Computed values

We ran r2SCAN+rVV10 on triclinic C9H7CrNO3 in P-1, no. 2 and found that its mean Bader basin volume (N) is 16.6 Å³, its mean Bader basin volume (H) is 5.3 Å³, its mean Bader basin volume (Cr) is 9.1 Å³, its mean Bader basin volume (C) is 10.3 Å³ and its mean Bader basin volume (O) is 19.1 Å³.
We ran r2SCAN+rVV10 on triclinic C24H22N8O8Zn in P-1, no. 2 and found that its mean Bader basin volume (Zn) is 9.1 Å³, its mean Bader basin volume (C) is 10.0 Å³, its mean Bader basin volume (O) is 15.6 Å³, its mean Bader basin volume (N) is 11.9 Å³ and its mean Bader basin volume (H) is 5.1 Å³.
We ran r2SCAN meta-GGA on CaAu10In in Pmmm and found that its mean Bader basin volume (Ca) is 14.8 Å³, its mean Bader basin volume (Au) is 21.0 Å³ and its mean Bader basin volume (In) is 23.2 Å³.
When Zr8Rh3Cu in P4/mmm is calculated with r2SCAN meta-GGA, the mean Bader basin volume (Zr) is 17.3 Å³, the mean Bader basin volume (Rh) is 23.1 Å³ and the mean Bader basin volume (Cu) is 20.1 Å³.